Computed values

Task: estimate the SevenNet-0+D3(BJ) (machine-learned potential) result for monoclinic Ga<sub>2</sub>Cu<sub>2</sub>SiGeSe<sub>8</sub> (space group No. 5).
Answer: cell volume 638.2 Å³, number of formula units Z 2 and volume per atom 22.79 Å³

Q: What does r2SCAN+rVV10 give for tetragonal potassium silver telluride KAgTe<sub>2</sub> (space group No. 127)?
A: The volume of the unit cell (Z = 2) is 262.0 Å³ and the volume per atom is 32.75 Å³.

Q: What does r2SCAN meta-GGA give for tetragonal ordered Si<sub>2.5</sub>Ge<sub>0.5</sub>N<sub>4</sub> (space group No. 82)?
A: The unit-cell volume (28 atoms) is 275.0 Å³.

Task: estimate the r2SCAN meta-GGA result for tetragonal platinum titanium nitride Pt<sub>2</sub>Ti<sub>13</sub>N<sub>12</sub> (space group No. 139).
Answer: conventional cell volume 567.0 Å³ and number of atoms in the cell 54